We ran r²SCAN on PbSn3Se4 in Cmmm and found that its unit-cell parameter a is 8.567 Å, its b-axis lattice constant is 12.11 Å, its lattice constant c is 4.284 Å, its theoretical density is 6.569 g/cc, its average nearest-neighbor distance ⟨d$_{NN}$⟩ is 3.012 Å and its mean Se–neighbor distance (6 nearest neighbors) is 3.029 Å.

We ran r²SCAN on In3Ga2P2Sb3 in C2 and found that its cell volume per atom is 29 Å³/atom.